| Compound | Space group | Method | Result |
|---|---|---|---|
| Ti6ZnIn | P4/mmm | r2SCAN | net magnetization 0.0 Bohr magnetons per atom |
| orthorhombic HfO$_{2}$ | Pca2$_{1}$ | r2SCAN | slope of the CB edge energy vs. temperature at room temperature in a fixed cell -0.32 meV/K; ZPR_c at fixed lattice constants -255 meV; conduction band edge shift at room temperature (fixed lattice) -306 meV |